Calculated properties

At the r²SCAN level, CuGaGeS4 [I-4] shows a largest electro-optic tensor element rij of 3.04 pm/V, a max. electro-optic FOM (n³r) of 56.8 pm/V and a max. EO figure of merit n³r/εr (εr parallel to the field) of 5.96 pm/V.